LiFe6PdN2 (P42/mmc) / r²SCAN / conventional cell volume: 221.6 Å³ / number of formula units Z: 2 / volume per atom: 11.08 Å³
Bi2 O6 Pb1 Sn1 (R-3, #148) / GGA-PBEsol / cell volume V (hexagonal axes): 487.4 Å³ / number of formula units Z: 3